DFT results

Within r2SCAN, Ba3F2Te2 (C2/m) is found to have a bandgap (r2SCAN, SOC not included) of 2.23 eV. PdSn3Sr (I4mm) was studied in r2SCAN, where its average Bader volume of Sr equals 21.0 Å^3, its average Bader volume of Pd equals 24.9 Å^3 and its average Bader volume of Sn equals 28.6 Å^3.